DFT results

compound & space group & theory & result \\
\hline
Pd3Pt2Au & P4/mmm & r²SCAN & magnetic moment at the Pt site 0.29 μB \\
C34H30N2NiO12 & P-1 & r2SCAN+rVV10 & magnetic moment at the N site 0.04 μB; magnetic moment at the Ni site 1.66 μB \\
BiCoRhO6 & P312 & r2SCAN+U & magnetic moment at the Rh site 0.56 μB; magnetic moment at the O site 0.10 μB \\
Cs4EuBr6 & R-3c & r2SCAN+rVV10 & magnetic moment at the Eu site 6.90 μB \\
Zr2MnFe & #123 & r²SCAN & magnetic moment at the Zr site -0.61 μB; magnetic moment at the Mn site 3.40 μB; magnetic moment at the Fe site 2.32 μB \\
Pd14CuAu & #38 & r²SCAN & magnetic moment at the Au site 0.05 μB \\
BaSr2PtO6 & #14 & r²SCAN & magnetic moment at the Pt site 0.63 μB \\
Eu2TiF8 & #12 & r²SCAN & magnetic moment at the Eu site 6.43 μB; magnetic moment at the Ti site 0.55 μB \\
LaMg2GaSi & #107 & r²SCAN & magnetic moment at the La site 0.08 μB \\
NaPbCd2Cl8 & #10 & r2SCAN+rVV10 & magnetic moment at the Pb site 0.14 μB \\
LaMnCo2 & #59 & r²SCAN & magnetic moment at the La site -0.19 μB; magnetic moment at the Mn site 3.42 μB; magnetic moment at the Co site 1.68 μB \\
Co2CrV3(PO4)6 & #1 & r2SCAN+U & magnetic moment at the Cr site 2.38 μB \\
Ni5RhGa2 & #55 & r²SCAN & magnetic moment at the Rh site 0.30 μB \\
Cs2NbBr2Cl4 & #139 & r2SCAN+rVV10 & magnetic moment at the Nb site 0.63 μB \\
HfNb2Mn3 & #123 & r²SCAN & magnetic moment at the Hf site -0.06 μB; magnetic moment at the Nb site -0.12 μB \\
Zr3Mn2Ag & #123 & r²SCAN & magnetic moment at the Mn site 3.71 μB \\
CaLaY2 & #166 & r²SCAN & magnetic moment at the La site -0.04 μB; magnetic moment at the Y site 0.14 μB \\
Y3In & #221 & r²SCAN & magnetic moment at the Y site 0.41 μB; magnetic moment at the In site -0.09 μB \\
Zn3Ni2Mn4O12 & #15 & r2SCAN+U & magnetic moment at the Ni site -1.66 μB \\
V3MnFe & #12 & r²SCAN & magnetic moment at the Mn site 1.09 μB; magnetic moment at the Fe site 1.97 μB \\
TiZnBi & #139 & r²SCAN & magnetic moment at the Ti site 0.23 μB \\
Sc3TiFe8 & #160 & r²SCAN & magnetic moment at the Ti site -1.48 μB \\
TiVO4 & C2221 & r2SCAN+U & magnetic moment at the V site 0.81 μB \\
Y4Co2In5 & #10 & r²SCAN & magnetic moment at the Co site 1.44 μB \\